With DFT-PBEsol, we obtain for KLaRu2O6 (Imm2) a cell volume V (20 atoms) of 237.7 Å³. With DFT-PBEsol, we obtain for LaRh2Si2 (I4/mmm) a unit cell volume (Z = 2) of 171.3 Å³. Calculations on Ir2PtPdSi4 (Pm) with PET-MAD-S 1.6 (machine-learned potential) yield a unit cell volume (8 atoms) of 116.8 Å³ and a volume per atom of 14.60 Å³. Calculations on MnSn2 (I4/mcm) with rev-vdW-DF2 yield a conventional cell volume of 236.0 Å³ and a number of atoms in the cell of 12. With DFT-PBEsol, we obtain for KYSn2O6 (P4/mmm) a cell volume of 130.4 Å³ and a number of formula units Z of 1. Calculations on SnMoN2 (P-6m2) with r²SCAN+rVV10 yield a conventional cell volume of 50.72 Å³, a number of atoms in the cell of 4 and a volume per atom of 12.68 Å³. With rVV10, we obtain for ZrTi2Se6 (C2/m) a unit cell volume (Z = 2) of 438.9 Å³. With rVV10, we obtain for SnTe (tin monotelluride) (P2_1/m) a unit cell volume (4 atoms) of 134.7 Å³. Calculations on SrPbP (P-6m2) with MACE-MPA-0 (machine-learned potential) yield a unit cell volume (Z = 1) of 88.66 Å³. Calculations on Cd2Hg3S2Te3 (Cm) with DFT-PBEsol yield a cell volume of 610.6 Å³ and a number of formula units Z of 2. Calculations on Cs4TlNbBr12 (R-3m) with optB88-vdW yield a unit cell volume (hexagonal axes) of 1934 Å³ and a number of formula units Z of 3. Calculations on Li7Mg (P-6m2) with MACE-MPA-0 (machine-learned potential) yield a cell volume of 160.5 Å³ and a number of formula units Z of 1. With optB88-vdW, we obtain for plattnerite (lead(IV) oxide) a cell volume V of 88.14 Å³ and a number of formula units Z of 2. With DFT-r2SCAN, we obtain for LiZrPd2 (P63/mmc) a volume of the conventional unit cell of 132.9 Å³, a number of formula units Z of 2 and a volume per atom of 16.61 Å³. With r²SCAN+D3(BJ), we obtain for C24H12Cl4N4O2S8 (P-1) a cell volume V (Z = 1) of 684.2 Å³. With DFT-PBE, we obtain for RuCoPtNi (Pmmm) (remark: doubtful) a volume of the conventional unit cell (Z = 1) of 52.04 Å³. With DFT-r2SCAN, we obtain for Hf(SeO3)2 (hafnium selenite) (Pa-3) a unit cell volume (Z = 4) of 634.3 Å³ and a volume per atom of 17.62 Å³. With r²SCAN+rVV10, we obtain for Zr2SiSe6 (P-1) a unit cell volume (Z = 2) of 472.0 Å³. Calculations on Li2Pb2Te3 (R-3m) with DFT-r2SCAN yield a cell volume V (hexagonal axes, Z = 6) of 1258 Å³ and a volume per atom of 29.96 Å³. With GFN1-xTB (tight binding), we obtain for Ga6AlSb2As5 (Cm) a volume of the conventional unit cell (Z = 2) of 698.9 Å³. With SOGGA, we obtain for MoW3 (P4/mmm) a unit-cell volume of 62.14 Å³ and a number of atoms in the cell of 4. Calculations on PtPd5As (P4/mmm) with DFT-PBEsol yield a conventional cell volume (Z = 1) of 107.1 Å³. Calculations on AgBS2 (I-42d) with rMS-RPBEl yield a unit cell volume (Z = 4) of 261.1 Å³ and a volume per atom of 16.32 Å³. Calculations on PdCuZnAl (P4mm) with DFT-r2SCAN yield a volume of the conventional unit cell (Z = 1) of 53.55 Å³. With DFT-PBEsol, we obtain for Mo2CuAl (P4/mmm) a conventional cell volume of 56.64 Å³ and a number of formula units Z of 1. Calculations on AsTeBr (C2/m) with r²SCAN+rVV10 yield a conventional cell volume of 343.2 Å³ and a number of formula units Z of 4. With DFT-r2SCAN, we obtain for Ca2Pd5Ga5 (Pmmm) a volume of the unit cell (12 atoms) of 213.0 Å³. Calculations on C11H24Cl6Ga2Te2 (P-1) with r²SCAN+D3(BJ) (remark: doubtful: the cell isn't fully relaxed) yield a unit cell volume of 1165 Å³ and a number of formula units Z of 2. Calculations on ordered Ge2.5Si1.5C (R3m) with DFT-PBEsol yield a cell volume (hexagonal axes, 30 atoms) of 519.2 Å³. With DFT-PBEsol, we obtain for In2Al3NSb4 (R3m) a cell volume (hexagonal axes, 30 atoms) of 817.5 Å³. Calculations on Ti3VO6 (R3) with CHGNet 0.3.0 (machine-learned potential) yield a volume of the conventional unit cell (hexagonal axes) of 320.0 Å³, a number of formula units Z of 3 and a volume per atom of 10.67 Å³. Calculations on TiGaAl2 (P4/mmm) with DFT-r2SCAN yield a volume of the conventional unit cell (Z = 1) of 61.16 Å³.